First-principles data

Pt2Ag3 intermetallic (space group R-3m) | r²SCAN | states at Fermi level with spin-orbit coupling: 0.38 per eV per atom
Zr3Cd3Cu2 intermetallic (space group P-62m), on the lattice of Zr3Au3Cu2 | HSE | theoretical band gap: 0.00 eV
SrSbO2F (space group P2_1/m), at 300 K | r²SCAN | cubic forces at classical thermal displacements percent of harmonic: 16 | four phonon percent of heat carrying phonons scattering: 16 | tunnelling percent of conductivity: 11
C2H18CdN2O12S2 (space group P-1), at 1.5 GPa | vdW-DF3-opt1 | theoretical band gap: 4.70 eV
cesium copper cobalt fluoride (Cs2Cu3CoF10) (space group P-1) | HSE | theoretical least direct gap: 4.30 eV
ScZr4B4C3 (space group P-3m1) | phonons alone in r2SCAN, at 300 K | mean free path of electrons at 300 K in r2SCAN: 14.7 nm
lithium strontium nitride (Li4SrN2) (space group I4_1/amd) | r²SCAN | highest phonon frequency: 754 cm-1 | highest longitudinal phonon frequency at gamma: 754 cm-1 | mean phonon frequency: 362 cm-1 | Debye temperature of the mean phonon frequency: 694 K | widest phonon gap: 75 cm-1 | zero point energy: 67.3 meV/atom
RuCu5 intermetallic (space group C2/m), (100)-oriented surface, 7.7 Å film | PET-OMAD-S (machine-learned potential) | surface energy: 1.83 J/m²
Ba6S5Te (space group C2/m) | r²SCAN | lowest optical phonon at the zone centre (negative if imaginary): 61.86 cm⁻¹
ZrS3 on phosphorene | r2SCAN+rVV10 | binding energy: 17.13 meV/Å² | spacing: 3.442 Å | interface dipole: -0.075 eV
Pb3Cu2Zn2P4 (space group P-3m1) | OFR2 | density of states within about 0.4 eV of the Fermi level: 0.206 states/eV per atom
TiTaMnRh intermetallic (space group P4mm) | r²SCAN | magnetic moment: 0.00 μB per atom